Computed values

Ba2ZnGe2O7 [P-421m], N on O's site, site 2c at 0 0.5 0.84 by r2SCAN with HSE06 band edges -> PL FWHM (300 K, electron capture, initial charge 0) 0.65 eV
plutonium technetium boride (PuTcB2) [Pnma] by r²SCAN -> total DOS at the Fermi energy calculated with SOC 0.43 per eV per atom
thortveitite-type Sc2Ge2O7 [C2/m], (110) surface by r²SCAN -> surface energy γ 1.0 J m-2
YbTcSi2O7 [C2] by r2SCAN shifted to the HSE06 gap -> refractive index n_b at 589 nm 1.01, RI at 589 nm (close to the ab-plane normal) 1.94, refractive index for 589 nm light polarised at an angle of 7° to the a-axis 1.99
Mg3PtO2(BO3)2 [C2/m] by r2SCAN + SOC -> valence-band spin splitting Δ_v 0.00 meV, valence-band spin-splitting coefficient α 0.00 eV Å, magnitude of the conduction-band spin splitting 0.00 meV, CB spin-splitting coefficient α 0.00 eV Å
amorphous Si76P24 oxide by r2SCAN+rVV10 (remark: a learned potential made the glass) -> density 2.35 g cm⁻³
amorphous Si1O0.8N0.8 on 4H-SiC by r²SCAN (remark: a learned potential made the glass) -> insulator density 2.489 g cm⁻³, high-frequency dielectric constant of the insulator 2.884
SrMg2Au intermetallic [Cmcm], neutral Sr monovacancy, Sr-rich chemical potentials by r²SCAN -> unrelaxed defect formation energy 2.35 eV
ScMg2In [Amm2] by r²SCAN -> ρλ figure of merit along the worst transport axis 22.0 ×10⁻¹⁶ Ω m²
NiZn7 intermetallic [Fm-3m] by r²SCAN -> mean Bader charge on nickel atoms -0.26 e, mean Bader charge on zinc atoms 0.04 e
crystalline Mo on a HfSiO4 substrate by r²SCAN (remark: a learned potential made the glass; this method failed its lab check) -> Φ_m,eff 4.303 eV
lithium aluminum telluride (LiAlTe2) [Pna21] by r2SCAN+rVV10 -> magnetization M 0.0 μB per atom
La2Cu4Al3Sn intermetallic [P-4m2], Mössbauer signal from 119Sn nuclei by r²SCAN -> Sn isomer shift δ (vs. CaSnO3 or SnO2) 1.66 mm/s, Sn Mössbauer ΔE_Q 1.00 mm/s, main component V_zz of the EFG tensor at Sn -12.1 ×10²¹ V/m², asymmetry parameter η of the Sn EFG tensor 0.00
zirconium indium carbide (Zr2InC) [R-3m], Mg-on-In substitution, on 1 of 7 sublattice sites by r²SCAN -> substitution energy E_sub 1.0 eV
barium calcium gallium nitride (Ba5CaGa2N6) [P1] by r²SCAN -> magnetization M 0.0 μB per atom
sodium yttrium manganese selenide (Na3Y2MnSe6) [C2/m] by r²SCAN -> mean Bader charge on sodium atoms 0.86 e, mean Bader charge on yttrium atoms 1.97 e, mean Bader charge on manganese atoms 1.25 e, mean Bader charge on selenium atoms -1.29 e